Mg3FeSi2O8 [P2_1/c] by r²SCAN+U shifted to the HSE06 gap -> refractive index along the b axis at 589 nm 1.69, refractive index at 589 nm at 15° to the c axis 1.71, refractive index for 589 nm light polarised at an angle of 23° to the a-axis 1.72
Pd3Ga7 [Im-3m] by r2SCAN -> ρ 7.92 g cm⁻³, formation energy with respect to competing phases -14 meV atom⁻¹, E_coh 3.64 eV per atom, D(EF) 0.20 per eV per atom
ZnS2C2O6F6 [R-3], 2D form, 1L by HSE06+D3 -> cleaving energy 0.09 J/m²
AgSnCl6 [C2/m] by r²SCAN+rVV10 -> mh* at 7° from [101] 4.7 m0, mh* (∥ b) 6.0 m0, mh* at 7° from [10−1] 45 m0
Bi3Mn4O12(NO3) [P312] by r²SCAN+U+rVV10 -> formation energy per atom -1.53 eV per atom
stannite Cu2ZnGeS4 [I-42m], n-type carriers by PBEsol on HSE06 bands + spin-orbit coupling -> total density-of-states effective mass at 300 K 0.21 m0, effective DOS N_eff (T = 300 K) 0.24 ×10¹⁹ per cm³, modelled thermoelectric power at 1 × 10¹⁸ carriers/cm³ and 300 K -250 μV/K, modeled maximum power factor at 300 K 10 μW/(cm K²), ε∞ 7.50, static dielectric constant 10.0
BeZnSi2As4 [C2] by HSE06 -> ΔE vs. I-4 order -0.110 meV atom⁻¹
LiHfIrSn [F-43m] by LDA -> bulk elastic modulus 168 GPa
La5Mg4Zn4 [I4/m] by r2SCAN -> unscreened intraband plasma energy 2.29 eV, minimum unscreened plasma energy over polarizations 2.22 eV, energy of the lowest plasmon mode 11.43 eV, localised surface plasmon Q factor (−ε1/ε2) for 633 nm light 0.38, percentage of solar radiation absorbed by an opaque slab 35 %, luminous transmittance of a 10 nm thick film 25 %
Mo0.75W0.25S2 on ZrS2 by r²SCAN+rVV10 with HSE06 band edges (remark: this method failed a lab check: barrier for holes) -> Ev(ZrS2) - Ev(Mo0.75W0.25S2) -0.785 eV
La12Ni2Ir5 [C2/m] by r2SCAN -> DOS(EF) (with SOC) 0.79 per eV per atom, E_coh (SOC) 5.14 eV per atom
WAu5 [P-62m] by MN12-L -> density of states within about 0.2 eV of the Fermi energy 0.580 states/eV per atom
In3Bi6SbAs2 [C2/m] by r2SCAN -> formation energy per atom 0.09 eV per atom
RaFAt [P4/nmm], (100) surface plane, slab thickness = 9.6 Å by HSE06 -> E_vac − E_CBM 1.85 eV
PbBi6PtI12 [R-3] by r²SCAN+rVV10 -> electron occupation of the 6s subshell per lead atom 2.0, DOS-weighted average of E − E_VBM over occupied Pb 6s states -7.98 eV, electron occupation of the 6p subshell per lead atom 1.6, electron occupation of the 6s subshell per bismuth atom 2.0, DOS-weighted average of E − E_VBM over occupied Bi 6s states -10.86 eV, electron occupation of the 6p subshell per bismuth atom 2.6
Zr3Ni4Sb2As2 [I-42m], evaluated at temperature T = 300 K by r2SCAN -> lattice thermal conductivity along the a axis within a single 100 nm grain 4.5 W/(m K), grain-interior phonon thermal conductivity parallel to b at 100 nm grain size 4.5 W/(m K), phonon thermal conductivity in the c direction inside one 100 nm grain 4.1 W/(m K)